Crystal & Symmetry & Case & Theory & Result \\
\hline
PdAgAuSe & C2/m & 2 + 2 superlattice & PBEsol & E_f -0.04 eV/atom \\
Pd8AgAs2 & C2/m & - & r2SCAN & number of electrons in occupied 4d states per Pd atom 9.3; centre of gravity of the occupied Pd 4d states with respect to the Fermi energy -2.69 eV; number of electrons in occupied 4d states per Ag atom 9.8; centre of gravity of the occupied Ag 4d states with respect to the Fermi energy -4.10 eV; number of electrons in occupied 4s states per As atom 1.6; centre of gravity of the occupied As 4s states with respect to the Fermi energy -12.38 eV \\
TaTiCo₆ & Pmm2 & - & PBEsol & longitudinal acoustic velocity (polycrystalline average) 5.850 km/s; speed of sound (shear waves, polycrystal) 3.004 km/s; θ_D from elastic constants 443.7 K \\
Ti3STe5 & P3m1 & +3% biaxial strain in the (0001) plane, other dimensions held & r2SCAN+D3(BJ) & mean distance to the closest neighbouring atom 2.711 Å; shortest Te–X distance (X in the first shell) 2.773 Å; longest center-to-vertex distance in the Te coordination polyhedron 2.836 Å \\
Nb2Ir6B & Fm-3m & (110) surface & r2SCAN & surface energy per unit area 2.54 J m-2 \\
K₂TiOS₂ & C2/c & - & r2SCAN shifted to the HSE06 gap & long-wavelength refractive index 2.10; ion-clamped dielectric constant 4.41; real part of the complex refractive index at 589 nm 2.27; long-wavelength Δn 0.319; birefringence at 589 nm 0.571; lowest photon energy with direct absorption coefficient α_dir ≥ 1 μm⁻¹ 2.60 eV \\
CoNi₂InC & P4/mmm & - & r2SCAN & interband contribution to ε_2 at 0.5 eV 13; interband contribution to ε_2 at 0.75 eV 26; interband contribution to ε_2 at 1 eV 27; interband contribution to ε_2 at 1.25 eV 24; interband contribution to ε_2 at 1.5 eV 19; interband contribution to ε_2 at 2 eV 14 \\
C₁₄H₈N₂S₂ & P2₁/c & - & r2SCAN+rVV10 shifted to the HSE06 gap & index of refraction at 31° to the a-axis for a wavelength of 589 nm 2.09; n(589 nm) at 10° from c 2.19; refractive index n along [010] at λ = 589 nm 2.44 \\
Cu₃In & I4/mmm & - & r2SCAN & interband contribution to ε_2 at 0.5 eV 14; interband contribution to ε_2 at 0.75 eV 2.6; interband contribution to ε_2 at 1 eV 1.1; interband contribution to ε_2 at 1.25 eV 0.69; interband contribution to ε_2 at 1.5 eV 1.2; interband contribution to ε_2 at 2 eV 6.1 \\
La₃MnBi₅ & P6₃/mcm & - & r2SCAN & density 9.22 g/cm^3; ΔE vs. competing phases 59 meV atom⁻¹; cohesive energy E_c 3.76 eV/atom; electronic density of states at the Fermi level N(E_F) 0.39 per eV per atom \\
Ca₂Pt₃CuGa₄ & P4̄m2 & - & r2SCAN & electric field gradient (EFG) V_zz at calcium nuclei 1.48 ×10²¹ V/m²; electric field gradient asymmetry η at the calcium nucleus 0.22; Ca quadrupolar coupling constant C_Q (absolute value) 1.46 MHz; highest nuclear quadrupole resonance frequency of calcium 0.312 MHz; electric field gradient (EFG) V_zz at copper nuclei 3.54 ×10²¹ V/m²; electric field gradient asymmetry η at the copper nucleus 0.00 \\
CsLi3Ta4O12 & Im-3 & - & SevenNet-l3i5 (machine-learned potential) & isotropic shear modulus μ (Hill approximation) 96.80 GPa; polycrystalline Young's modulus (Hill) 226.3 GPa; C11 312.6 GPa; C12 14.41 GPa; C44 71.98 GPa; VRH Poisson's ratio 0.169 \\